Computed values

Q: What does DFT-r2SCAN give for Pd$_3$Pt$_2$ (space group I4/mmm)?
A: The absorption cross section per unit volume of a small sphere in water from 400 to 700 nm is 12 μm²/μm³ and the absorption cross section per unit volume of a small sphere in water from 700 to 1350 nm is 2.3 μm²/μm³.

Task: estimate the HSE12s result for Sr$_3$FeCu$_2$O$_6$ (space group C2/m) (on the lattice of Ca3FeCu2O6).
Answer: net magnetization 0.5 Bohr magnetons per atom